{"compound": "B6O", "space_group": "R-3m", "method": "r2SCAN, quasi-harmonic to first order", "mean linear thermal expansion coefficient at 300 K from r2SCAN [ppm/K]": 2.6, "linear thermal expansivity α averaged from 300 K to 1000 K using the r2SCAN meta-GGA [ppm/K]": 5.3, "average Grüneisen parameter at 300 K (r2SCAN)": 0.76, "thermal pressure coefficient αK_T at 300 K calculated with r²SCAN [MPa/K]": 1.75}